Computed values

With perturbation theory (r²SCAN), we obtain for CdI [P63/mmc] (temperature: 600, bands: hse06, carriers: holes, doping: 19) an electronic permittivity, as AMSET was given it of 5.2.